First-principles data

Compound	Space group	Theory	Result
HfWTi₂Si₄	Pmm2, orthorhombic	HSE06	volume of the conventional unit cell (Z = 1) 123.0 Å³; volume per atom 15.38 Å³
FeRh3Zn2	P-3m1	r2SCAN	volume of the conventional unit cell 79.68 Å³; number of atoms in the cell 6; volume per atom 13.28 Å³
CaRu₂Ge₂	I4/mmm, tetragonal	PET-OMAD-S (machine-learned potential)	volume of the conventional unit cell 176.8 Å³; number of formula units Z 2; volume per atom 17.68 Å³
Zr5Zn4In	P4/mmm	r2SCAN	volume of the conventional unit cell (Z = 1) 190.9 Å³
Nb₃Ru₄Ag	I4/mmm, tetragonal	HISS	volume of the conventional unit cell 245.4 Å³; number of atoms in the cell 16; volume per atom 15.34 Å³
Pb₂HfO₄	I4/mmm, tetragonal	rSCAN	volume of the conventional unit cell (14 atoms) 213.1 Å³
Ba₂Co₂As₂N	P-1, triclinic	r2SCAN	volume of the conventional unit cell (Z = 1) 149.2 Å³; volume per atom 21.31 Å³
Cd₂Hg₂SeTe₃	Pmm2, orthorhombic	r2SCAN	volume of the conventional unit cell 269.9 Å³; number of formula units Z 1